Calculated properties

formula & symmetry & theory & result \\
\hline
Zr7Co6 & R-3m & DFT-r2SCAN & unit cell volume (hexagonal axes, Z = 3) 628.5 Å³ \\
Co1 La1 P1 & I4$_{1}$md, No. 109 & r2SCAN+SOC & unit cell volume 225.6 Å³; number of atoms in the cell 12 \\
Mo1 Ta4 W1 & P4/mmm, No. 123 & DFT-PBEsol & unit cell volume 101.0 Å³; number of formula units Z 1 \\
Fe1 Mg2 Nb2 O8 & C2/c, No. 15 & DFT-r2SCAN & unit cell volume (Z = 4) 576.7 Å³ \\